Simulation summary

With r²SCAN+rVV10, we obtain for beta-TeO2 (space group Pbca, No. 61) a distance to the next valence band of 0.31 eV. With r²SCAN+rVV10, we obtain for Sn2Cs2ICl5 (space group Amm2, No. 38) a distance to the next valence band of 1.70 eV. Calculations on YEr2TbN4 (space group P2/m, No. 10) with r2SCAN yield a distance to the next valence band of 0.00 eV. Calculations on TiP2O7 (space group Pa-3, No. 205) with r2SCAN yield a distance to the next valence band of 0.00 eV. With r2SCAN, we obtain for ZrLi2Na2O4 (space group C2/m, No. 12) a distance to the next valence band of 0.03 eV. Calculations on YAcB2O6 (space group C2/c, No. 15) with r2SCAN yield a distance to the next valence band of 0.56 eV. Calculations on InNa2AsTe4 (space group P2/m, No. 10) with r²SCAN+rVV10 yield a distance to the next valence band of 0.05 eV. Calculations on NbLaBa2O6 (space group C2/m, No. 12) with r2SCAN yield a distance to the next valence band of 0.04 eV. Calculations on Sr2HfO4 (space group Pbam) with r2SCAN yield a distance to the next valence band of 0.00 eV. With r²SCAN+rVV10, we obtain for C10H9N3O4 (space group P-1, No. 2) a distance to the next valence band of 0.00 eV. With r2SCAN, we obtain for In2CaF8 (space group C2/m, No. 12) a distance to the next valence band of 0.02 eV. Calculations on Sn2Ru3Nb2 (space group R3m, No. 160) with r2SCAN yield a distance to the next valence band of 0.00 eV. Calculations on PaNaP2 (space group R-3m, No. 166) with r2SCAN yield a distance to the next valence band of 0.30 eV. Calculations on SrBa2BN3 (space group P4/mmm, No. 123) with r2SCAN yield a distance to the next valence band of 0.75 eV. Calculations on Cs4As2S5 (space group Cm, No. 8) with r²SCAN+rVV10 yield a distance to the next valence band of 0.16 eV. Calculations on C9H7BrCuN3O2 (space group P-1, No. 2) with r²SCAN+rVV10 yield a distance to the next valence band of 0.02 eV. Calculations on K2Pd(CN)4 (space group P21/c) with r2SCAN yield a distance to the next valence band of 0.00 eV. With r²SCAN+rVV10, we obtain for Bi2TeSe2 (space group R3m, No. 160) a distance to the next valence band of 0.75 eV. With r2SCAN, we obtain for La2Te4SO14 (space group P-1, No. 2) a distance to the next valence band of 0.01 eV. With r2SCAN, we obtain for Al7InN8 (space group Cm, No. 8) a distance to the next valence band of 0.00 eV. Calculations on C21H18Si (space group P-1) with r²SCAN+rVV10 yield a distance to the next valence band of 0.00 eV. With r2SCAN, we obtain for CaTlIO6 (space group P-31c, No. 163) a distance to the next valence band of 0.00 eV. Calculations on C12H20Cl2ORuS (space group P-1) with r²SCAN+rVV10 yield a distance to the next valence band of 0.03 eV. With r2SCAN, we obtain for AlPt2Ti2Sb (space group I-42d, No. 122) a distance to the next valence band of 0.00 eV.